First-principles data

Q: What does DFT-PBE give for orthorhombic W8AlGe [#65]?
A: The magnetic moment is 0.00 μB/formula unit.